BaMn2As2 (space group #139) was studied in r²SCAN, where its density equals 5.64 g/cm³ and its cohesive energy equals 3.84 eV/atom.

KNa2MnF6 (space group P-1) was studied in r2SCAN+U, where its density equals 3.12 g/cm³ and its energy above competing phases equals 11 meV/atom.

Within r²SCAN, MgGeN2 (space group #122) is found to have a density of 4.43 g/cm³, an energy above competing phases of 27 meV/atom and a cohesive energy of 4.50 eV/atom. In the lab, MgGeN2 (Pna21) shows a density of 4.41 g/cm³ (X-ray density, X-ray powder diffraction).

PrHg4Zn2 (space group #139) was studied in r²SCAN, where its density equals 11.72 g/cm³, its energy above competing phases equals 144 meV/atom and its states at Fermi level equals 0.43 per eV per atom.